At the r2SCAN+rVV10 level, GaY8Te4S3 (R-3m) shows a volume-specific absorption cross-section σ_abs/V of a small sphere in H₂O (400–700 nm) of 23 μm²/μm³ and a volume-specific absorption cross-section σ_abs/V of a small sphere in H₂O (700–1350 nm) of 10 μm²/μm³. According to r2SCAN+rVV10, CuSnOS (P4/nmm) has a volume-specific absorption cross-section σ_abs/V of a small sphere in H₂O (400–700 nm) of 9.3 μm²/μm³ and a volume-specific absorption cross-section σ_abs/V of a small sphere in H₂O (700–1350 nm) of 22 μm²/μm³. According to r²SCAN, CuNiSe4 (C2/m) has a volume-specific absorption cross-section σ_abs/V of a small sphere in H₂O (400–700 nm) of 18 μm²/μm³ and a volume-specific absorption cross-section σ_abs/V of a small sphere in H₂O (700–1350 nm) of 3.5 μm²/μm³. At the r²SCAN level, Ba4MgAg (P4/mmm) shows a volume-specific absorption cross-section σ_abs/V of a small sphere in H₂O (400–700 nm) of 35 μm²/μm³ and a volume-specific absorption cross-section σ_abs/V of a small sphere in H₂O (700–1350 nm) of 8.6 μm²/μm³. At the r²SCAN level, YSn4 (Imma) shows a volume-specific absorption cross-section σ_abs/V of a small sphere in H₂O (400–700 nm) of 10 μm²/μm³ and a volume-specific absorption cross-section σ_abs/V of a small sphere in H₂O (700–1350 nm) of 2.1 μm²/μm³. According to r²SCAN, Al2CoNb (P4/mmm) has a volume-specific absorption cross-section σ_abs/V of a small sphere in H₂O (400–700 nm) of 14 μm²/μm³ and a volume-specific absorption cross-section σ_abs/V of a small sphere in H₂O (700–1350 nm) of 5.8 μm²/μm³. At the r²SCAN level, Sc4P3 (R-3m) shows a volume-specific absorption cross-section σ_abs/V of a small sphere in H₂O (400–700 nm) of 16 μm²/μm³ and a volume-specific absorption cross-section σ_abs/V of a small sphere in H₂O (700–1350 nm) of 7.0 μm²/μm³. At the r²SCAN level, ZnPtSi (Pnma) shows a volume-specific absorption cross-section σ_abs/V of a small sphere in H₂O (400–700 nm) of 17 μm²/μm³ and a volume-specific absorption cross-section σ_abs/V of a small sphere in H₂O (700–1350 nm) of 4.7 μm²/μm³. According to r2SCAN+rVV10, Mg2AgGeTe4 (I-42m) has a volume-specific absorption cross-section σ_abs/V of a small sphere in H₂O (400–700 nm) of 6.4 μm²/μm³ and a volume-specific absorption cross-section σ_abs/V of a small sphere in H₂O (700–1350 nm) of 3.6 μm²/μm³. According to r²SCAN, Zr3Ru4P4 (Immm) has a volume-specific absorption cross-section σ_abs/V of a small sphere in H₂O (400–700 nm) of 11 μm²/μm³ and a volume-specific absorption cross-section σ_abs/V of a small sphere in H₂O (700–1350 nm) of 4.9 μm²/μm³. According to r²SCAN, SnPt6Cr (P4/mmm) has a volume-specific absorption cross-section σ_abs/V of a small sphere in H₂O (400–700 nm) of 11 μm²/μm³ and a volume-specific absorption cross-section σ_abs/V of a small sphere in H₂O (700–1350 nm) of 4.1 μm²/μm³. According to r²SCAN, AlCuHf (Imma) has a volume-specific absorption cross-section σ_abs/V of a small sphere in H₂O (400–700 nm) of 21 μm²/μm³ and a volume-specific absorption cross-section σ_abs/V of a small sphere in H₂O (700–1350 nm) of 5.0 μm²/μm³. At the r²SCAN level, Sn2Ir3Ge2 (C2/m) shows a volume-specific absorption cross-section σ_abs/V of a small sphere in H₂O (400–700 nm) of 16 μm²/μm³ and a volume-specific absorption cross-section σ_abs/V of a small sphere in H₂O (700–1350 nm) of 6.2 μm²/μm³. At the r²SCAN level, Sn3Zn2Ba2 (Cmcm) shows a volume-specific absorption cross-section σ_abs/V of a small sphere in H₂O (400–700 nm) of 16 μm²/μm³ and a volume-specific absorption cross-section σ_abs/V of a small sphere in H₂O (700–1350 nm) of 4.3 μm²/μm³. According to r²SCAN, InZnTi4N2 (P-6m2) has a volume-specific absorption cross-section σ_abs/V of a small sphere in H₂O (400–700 nm) of 15 μm²/μm³ and a volume-specific absorption cross-section σ_abs/V of a small sphere in H₂O (700–1350 nm) of 4.9 μm²/μm³. According to r²SCAN, ordered Hf3In0.75Al0.25 (P4/mmm) has a volume-specific absorption cross-section σ_abs/V of a small sphere in H₂O (400–700 nm) of 15 μm²/μm³ and a volume-specific absorption cross-section σ_abs/V of a small sphere in H₂O (700–1350 nm) of 4.0 μm²/μm³. At the r²SCAN level, CeAsSe (Pnma) shows a volume-specific absorption cross-section σ_abs/V of a small sphere in H₂O (400–700 nm) of 8.3 μm²/μm³ and a volume-specific absorption cross-section σ_abs/V of a small sphere in H₂O (700–1350 nm) of 1.4 μm²/μm³. At the r²SCAN level, BaMg9In3 (C2/m) shows a volume-specific absorption cross-section σ_abs/V of a small sphere in H₂O (400–700 nm) of 10 μm²/μm³ and a volume-specific absorption cross-section σ_abs/V of a small sphere in H₂O (700–1350 nm) of 2.5 μm²/μm³. According to r²SCAN, Ag2RuY3 (P4/mmm) has a volume-specific absorption cross-section σ_abs/V of a small sphere in H₂O (400–700 nm) of 25 μm²/μm³ and a volume-specific absorption cross-section σ_abs/V of a small sphere in H₂O (700–1350 nm) of 7.4 μm²/μm³. At the r²SCAN level, Al4V2Zr (I4/mmm) shows a volume-specific absorption cross-section σ_abs/V of a small sphere in H₂O (400–700 nm) of 14 μm²/μm³ and a volume-specific absorption cross-section σ_abs/V of a small sphere in H₂O (700–1350 nm) of 4.3 μm²/μm³. At the r²SCAN level, Mo3W2V3 (Immm) shows a volume-specific absorption cross-section σ_abs/V of a small sphere in H₂O (400–700 nm) of 10 μm²/μm³ and a volume-specific absorption cross-section σ_abs/V of a small sphere in H₂O (700–1350 nm) of 3.9 μm²/μm³. According to r²SCAN, VTiGe (I4/mmm) has a volume-specific absorption cross-section σ_abs/V of a small sphere in H₂O (400–700 nm) of 14 μm²/μm³ and a volume-specific absorption cross-section σ_abs/V of a small sphere in H₂O (700–1350 nm) of 4.4 μm²/μm³.